Simulation summary

| crystal | space group | functional | result |
|---|---|---|---|
| NaCd9In4 | I4/mcm | DFT-r2SCAN | unit cell volume 1418 Å³; number of atoms in the cell 56; volume per atom 25.32 Å³ |
| CaSn2 | No. 164 | DFT-r2SCAN | unit cell volume (Z = 1) 91.26 Å³ |
| Ge2N2O | No. 60 | DFT-r2SCAN | unit cell volume (Z = 4) 276.2 Å³; volume per atom 13.81 Å³ |
| TiZr2HfSi4 | Pmm2 | DFT-PBEsol | unit cell volume 134.6 Å³; number of formula units Z 1 |
| CaIn2Se4 | No. 111 | PET-OMat-S (machine-learned potential) | unit cell volume 233.0 Å³; number of formula units Z 1 |
| INpO | No. 129 | r2SCAN+rVV10 | unit cell volume (Z = 2) 148.4 Å³; volume per atom 24.74 Å³ |
| cubic CsPbF3 | Pm-3m | r2SCAN+rVV10 | unit cell volume 110.7 Å³; number of formula units Z 1; volume per atom 22.14 Å³ |
| Ge3La2Rh4Ti | No. 115 | DFT-r2SCAN | unit cell volume (Z = 1) 186.7 Å³ |